Calculated properties

According to DFT (r2SCAN), Sr5Nb4O15 (space group P-3c1) has a heat of formation of -3.2 eV atom⁻¹.
According to DFT (r2SCAN), Si1 Zn23 Zr6 (space group Fm3̄m) has an average Zr Bader charge of 1.42 e, an average Zn Bader charge of -0.29 e and an average Si Bader charge of -1.81 e.